Computed values

When orthorhombic Ag4Zn3In (Immm) is calculated with DFT-r2SCAN, the absorption cross section per unit volume of a small sphere in water from 400 to 700 nm is 10 μm²/μm³ and the absorption cross section per unit volume of a small sphere in water from 700 to 1350 nm is 2.9 μm²/μm³.
We ran r²SCAN+rVV10 on tetragonal Ag2MgSiTe4 (I-42m) and found that its mean vibrational wavenumber of the Ag sublattice is 81 cm⁻¹, its mean vibrational wavenumber of the Mg sublattice is 209 cm⁻¹, its mean vibrational wavenumber of the Si sublattice is 311 cm⁻¹ and its mean vibrational wavenumber of the Te sublattice is 106 cm⁻¹.